When CuAl3 in P4/mmm is calculated with PET-OMat-S (machine-learned potential), the volume of the conventional unit cell (4 atoms) is 59.49 Å³.

We ran DFT (PBE) on Tm3Ag7In2 in #164 and found that its volume of the conventional unit cell (Z = 1) is 248.4 Å³.

We ran B3LYP on aragonite CaCO3 in #62 and found that its volume of the conventional unit cell (20 atoms) is 233.8 Å³ and its volume per atom is 11.69 Å³.

We ran DFT (PBEsol) on In3P2As in C2 and found that its volume of the conventional unit cell is 630.6 Å³ and its number of formula units Z is 4.